Compound & Space group & Case & Functional & Néel point calculated by the linear-response method [K] \\
\hline
La$_5$Mn$_3$N$_8$ & Pmmm, no. 47 & transition: Néel & r2SCAN linear response, Monte Carlo & 363 \\